First-principles data

crystal	symmetry	theory	remark	result
ZrSnSeS$_2$	#62	r²SCAN+rVV10	-	magnetic moment 0.00 μB per formula unit
SrAlF$_5$ (strontium aluminum fluoride)	#62	r2SCAN	-	magnetic moment 0.00 μB per formula unit
CrAgGe2	Amm2	r2SCAN	-	magnetic moment per formula unit 0.0 μB
LiPt$_2$	#227	PBEsol	-	total magnetic moment 0.00 μB/formula unit
Nb$_3$Mo$_2$Re$_3$	#155	r2SCAN	-	total spin moment 0.00 μB/formula unit
Ba$_2$C$_7$O	#12	r2SCAN	-	magnetic moment 0.00 μB/formula unit
PdMoO$_4$	#2	r²SCAN+U	-	total spin moment 0.00 μB/formula unit
TaMoS$_3$Te	#156	rVV10	doubtful: two programs disagree under rVV10; another spin order may be lower	total magnetic moment 0.69 μB/formula unit
V2Cr3Si	P4/nmm	r2SCAN	-	net moment 3.88 μB/formula unit
HfH2	Pnma	r2SCAN	-	magnetic moment 0.00 μB per formula unit
ErAl$_3$ (erbium trialuminide)	#221	r2SCAN	4f moments left out	net moment per formula unit 0.00 μB
MnScCl$_5$	#15	r²SCAN+U+rVV10	-	total magnetic moment 0.00 μB per formula unit
GdTa$_3$O$_9$	#11	r2SCAN	the magnetic order is undecided	magnetic moment 0.00 μB per formula unit
Sc$_{31}$WAg$_{32}$	#229	r2SCAN	-	net moment 0.00 μB/formula unit
TaNbWRe	#216	r2SCAN	-	total spin moment 0.00 μB/formula unit
RuPt$_4$	#129	r2SCAN	-	magnetic moment 0.00 μB per formula unit
Be$_3$Sc$_2$S$_6$	#10	r2SCAN	-	total spin moment per formula unit 0.00 μB
La2CoSi	P21/m	r2SCAN	-	net magnetic moment 0.00 μB per formula unit
Ni$_2$RuRh	#119	r2SCAN	-	magnetic moment 0.00 μB per formula unit
NaPdZr$_2$F$_{11}$	#12	r2SCAN	-	net moment per formula unit 0.00 μB
C4H2N2S2	P-1	HSE06+D3	-	total magnetic moment per formula unit 0.00 μB
Sc$_2$ZrCo$_3$	#123	PBEsol	doubtful; another spin order may be lower	net magnetic moment 0.67 μB/formula unit
goethite (HFeO$_2$)	-	LDA	-	net moment 0.00 μB/formula unit
FeMn$_4$Ge$_3$	#123	HSE06	another spin order may be lower	total spin moment 19.40 μB per formula unit
Ba3Ga3VSi2O14	P321	r2SCAN	-	magnetic moment 0.00 μB/formula unit
CaSnP$_2$Se$_6$	#7	r2SCAN	-	net magnetic moment 0.00 μB per formula unit
MgNiRh4Ga2	P4/mmm	r2SCAN	-	net magnetic moment per f.u. 2.29 μB
UNi2H6	P6/mmm	r2SCAN	-	total magnetic moment 0.00 μB per formula unit
Co$_2$Pd$_2$Ni$_3$	#44	HSE06	another spin order may be lower	net magnetic moment 7.46 μB per formula unit
K$_6$MgI$_8$	#225	r²SCAN+rVV10	-	total magnetic moment per formula unit 0.00 μB
Na$_2$FeF$_4$	#65	r²SCAN+rVV10	the magnetic order is undecided	net magnetic moment 4.00 μB/formula unit
Rb6MnS4	P63mc	r²SCAN+rVV10	-	net magnetic moment 0.00 μB/formula unit